Calculations on Sc₆Co₂NiPt₃ [I4mm] with r²SCAN (remark: another spin order may be lower) yield a total magnetic moment of 1.76 μB per formula unit.
With GGA-PBEsol, we obtain for TbCo₂B₂ [I4/mmm] (remark: not the ground state) a total magnetic moment of 6.04 μB/formula unit.
Calculations on LaCo₄ [I4/mmm] with r²SCAN yield a net moment of 6.7 μB/formula unit.
With HSE, we obtain for HfMo₂CrN₄ [P3m1] (remark: another spin order may be lower) a magnetic moment of 2.52 μB/formula unit.